## tetragonal Mn2Fe3Co5 [P4/mmm, No. 123], under 12 GPa
MACE-MPA-0 (machine-learned potential) results
volume: 10 Å³/atom

## orthorhombic Na3BaSr2Sb2As [Amm2, No. 38]
r²SCAN+rVV10 results
energy above hull: 16 meV/atom
cohesive energy: 3.06 eV/atom
density: 4.15 g/cm³
formation energy with spin-orbit coupling: -1.042 eV/atom

## Pb0.938Fe0.062S [Fm-3m, No. 225], random solid solution
r²SCAN+rVV10 results
volume: 26 Å³/atom

## tetragonal NbMo2CrN2 [P4mm, No. 99], (001) plane strained biaxially by +3%, remaining dimensions unchanged
r2SCAN results
remark: doubtful
density of states within about 0.2 eV of the Fermi level: 0.516 states/eV per atom
spin polarisation near the Fermi level: 11.98 %
largest spin moment on one atom: 3.019 μB
energy relative to the unstrained cell: 34.63 meV/atom
mean in-plane stress, positive in tension: 14.42 GPa

## Hf3Ti3GeSi2 [P-62m]
r2SCAN results
elastic constant (C11): 280 GPa
elastic constant (C12): 77.8 GPa
elastic constant (C13): 106 GPa
elastic constant (C33): 208 GPa
elastic constant (C44): 116 GPa

## B2 TbZn (100) on a rhombohedral ZnCO3 (10-14) substrate
r²SCAN+rVV10 results
remark: this method failed a lab check: work of separation
work of separation: 1.77 J/m²

## orthorhombic ScIn2AlN4 [Amm2, No. 38]
MGGAC results
remark: doubtful
hole mass (harmonic mean over directions): 1.219 m_e

## monoclinic SrAl2TeO6 [C2/c, No. 15]
r2SCAN results
formation energy: -2.7 eV/atom

## monoclinic Y6P5S [C2/m, No. 12]
r2SCAN results
mean Bader charge (Y): 1.85 e
mean Bader charge (P): -1.92 e
mean Bader charge (S): -1.52 e

## orthorhombic CaLaPdZn2 [Imm2, No. 44], under biaxial strain of +1.2% in the (100) plane
MGGAC results
density of states within about 0.2 eV of the Fermi level: 0.697 states/eV per atom

## triclinic C4H7NO6P2S2 [P-1, No. 2]
r²SCAN+rVV10 results
electron effective mass: 5.30 m_e

## NbSn2S3Se3 [R3], at 4 GPa
HSE06 results
calculated band gap: 0.0 eV

## monoclinic CoIr [C2/m, No. 12]
r²SCAN with spin–orbit coupling results
orbital moments (spins along [−0.40 0 1], Co): 0.097 μB

## chalcopyrite CuBSe2 [I-42d], holes
HSE06 with spin–orbit coupling results
Seebeck coefficient at 600 K (doping 1e+18 per cm³): 543 μV/K
Seebeck coefficient at 600 K (doping 1e+19 per cm³): 350 μV/K
Seebeck coefficient at 600 K (doping 1e+20 per cm³): 189 μV/K
Seebeck coefficient at 600 K (doping 1e+21 per cm³): 100 μV/K

## trigonal CsErSnI6 [P312, No. 149]
r²SCAN+rVV10 results
distance to the next valence band: 0.76 eV

## montebrasite (LiAl(PO4)(OH)), p-type carriers
HSE06 with spin–orbit coupling results
Seebeck coefficient at 900 K (doping 1e+18 per cm³): 829 μV/K
Seebeck coefficient at 900 K (doping 1e+19 per cm³): 631 μV/K
Seebeck coefficient at 900 K (doping 1e+20 per cm³): 433 μV/K
Seebeck coefficient at 900 K (doping 1e+21 per cm³): 235 μV/K